Computed values

[r2SCAN] Y5N [R-3m]: vibrational entropy (50 K) = 24.0 J/(mol K), vibrational entropy (100 K) = 76.8 J/(mol K), vibrational entropy (200 K) = 158.4 J/(mol K), vibrational entropy (298 K) = 213.0 J/(mol K), vibrational entropy (600 K) = 313.8 J/(mol K), vibrational entropy (1000 K) = 389.4 J/(mol K)